DFT results

Within DFT-r2SCAN, Ga2Si2O7 (#12) is found to have a unit cell volume (Z = 2) of 229.1 Å³.

VTaNb (#107) was studied in PET-OMat-S (machine-learned potential), where its unit-cell volume (6 atoms) equals 100.4 Å³.

KMgSbTe (#129) was studied in DFT-r2SCAN, where its volume of the unit cell equals 270.6 Å³ and its number of atoms in the cell equals 8.

Within r2SCAN+rVV10, PtTh3Te2 (C2/m) is found to have a unit cell volume of 736.6 Å³ and a number of atoms in the cell of 24.

Within HSE06+D3, CdIn4Sb4Se (#44) is found to have a conventional cell volume of 645.8 Å³ and a number of formula units Z of 2.

Ti6AuTe2 (P-62m) was studied in DFT-PBEsol, where its cell volume V (9 atoms) equals 160.8 Å³.

Ga2Si (P2/c) was studied in DFT-r2SCAN, where its cell volume (Z = 24) equals 1415 Å³.

Mg2Zn3S2O3 (#1) was studied in MACE-MPA-0 (machine-learned potential), where its conventional cell volume (10 atoms) equals 152.9 Å³ and its volume per atom equals 15.29 Å³.

NbNS (#71) was studied in DFT-HSE06, where its volume of the conventional unit cell (12 atoms) equals 170.8 Å³ and its volume per atom equals 14.23 Å³.

Within r2SCAN+rVV10, C19H18O3 (#2) is found to have a cell volume of 723.2 Å³ and a number of formula units Z of 2.

Within DFT-r2SCAN, AgZn2Al (#25) is found to have a volume of the conventional unit cell (4 atoms) of 61.28 Å³.

Within DFT-r2SCAN, LiSc3Te4 (#139) is found to have a cell volume V (Z = 2) of 407.2 Å³.

V3Mo2Ru (#123) was studied in DFT-r2SCAN, where its volume of the conventional unit cell (6 atoms) equals 83.95 Å³ and its volume per atom equals 13.99 Å³.

stannite copper cadmium tin sulfide was studied in DFT-r2SCAN, where its volume of the unit cell (16 atoms) equals 338.2 Å³.

Within DFT-HSE06, GaSe3 (#2) is found to have a unit cell volume (Z = 4) of 503.5 Å³.

alpha-lithium aluminate (#166) was studied in DFT-PBE, where its conventional cell volume (hexagonal axes, Z = 3) equals 99.57 Å³ and its volume per atom equals 8.297 Å³.

SnSiC2 (#160) was studied in PET-OMAD-S (machine-learned potential), where its unit cell volume (hexagonal axes, 12 atoms) equals 156.7 Å³ and its volume per atom equals 13.06 Å³.

Within DFT-r2SCAN, Zn3In2Te2 (#166) is found to have a conventional cell volume (hexagonal axes, 21 atoms) of 472.6 Å³ and a volume per atom of 22.51 Å³.

Within SevenNet-0 (machine-learned potential), simple cubic Bi (Pm-3m) is found to have a cell volume (1 atom) of 35.27 Å³ and a volume per atom of 35.27 Å³.

Within DFT-r2SCAN, Hf3SnO8 (#2) is found to have a unit cell volume of 331.5 Å³ and a number of formula units Z of 2.

Within DFT-r2SCAN, Cs2CdTcCl6 (#225) is found to have a cell volume V (Z = 4) of 1175 Å³.

Cr3As2O8 (#2) was studied in DFT-PBEsol (remark: not the ground state), where its unit-cell volume equals 164.5 Å³ and its number of formula units Z equals 1.

Within r2SCAN+rVV10, Rb2YPuSe4 (#10) is found to have a unit cell volume of 247.8 Å³ and a number of formula units Z of 1.

TiMoTaO6 (#163) was studied in MACE-MPA-0 (machine-learned potential), where its volume of the conventional unit cell equals 212.9 Å³ and its number of formula units Z equals 2.